First-principles data

1. AlZnGd₃S₇ [P6₃]: r2SCAN basal-plane hole effective mass 0.93 m0, hole eff. mass (c direction) 2.5 m0
2. KBaScCl6 [P-31c]: r2SCAN+rVV10 basal-plane hole effective mass 6.1 m0, hole eff. mass (c direction) 1.4 m0
3. SrMoO₃(HAsO₄)·H₂O [C2/c]: r2SCAN hole effective mass at 10° from the normal to the bc plane 2.6 m0
4. C₂H₇IN₆ [Pna2₁]: r2SCAN+rVV10 hole eff. mass (c direction) 1.1 m0, effective hole mass parallel to a 35 m0
5. MoBaF₇ [P2₁/m]: r2SCAN+U hole effective mass along the b axis 20 m0
6. MnAsO₄ [P2₁/c]: r2SCAN+U hole effective mass at 14° from the normal to the bc plane 3.3 m0, hole effective mass along the b axis 3.8 m0, m_h* (14° from c) 10 m0
7. CdNa₃K₃Cl₈ [R3̄m]: r2SCAN+rVV10 basal-plane hole effective mass 4.4 m0, hole eff. mass (c direction) 11 m0
8. RbPuSn2F8 [P2/m]: r2SCAN+rVV10 hole effective mass along the b axis 39 m0
9. SnLa₂S₅ [Pbam]: r2SCAN effective hole mass parallel to a 0.48 m0, hole eff. mass (c direction) 0.60 m0, hole effective mass along the b axis 1.9 m0
10. BiNi2FeO6 [R3]: r2SCAN+U basal-plane hole effective mass 4.0 m0, hole eff. mass (c direction) 4.5 m0
11. Sn₂SrSe₃ [Immm]: r2SCAN+rVV10 hole effective mass along the b axis 0.087 m0, effective hole mass parallel to a 0.30 m0, hole eff. mass (c direction) 0.34 m0
12. BiAgSe₂ [R3̄m]: r2SCAN+rVV10 basal-plane hole effective mass 1.1 m0, hole eff. mass (c direction) 1.1 m0
13. LiKGeO₃ [Cmcm]: r2SCAN hole eff. mass (c direction) 1.3 m0, hole effective mass along the b axis 5.7 m0, effective hole mass parallel to a 9.1 m0
14. Sr₃LiSbO₆ [R3̄c]: r2SCAN basal-plane hole effective mass 3.7 m0, hole eff. mass (c direction) 1.7 m0
15. Rb2Mg5As4 [Cmcm]: r2SCAN+rVV10 effective hole mass parallel to a 0.61 m0, hole eff. mass (c direction) 0.73 m0, hole effective mass along the b axis 1.5 m0
16. AlCa₃N₃ [P6₃/m]: r2SCAN basal-plane hole effective mass 3.2 m0, hole eff. mass (c direction) 1.3 m0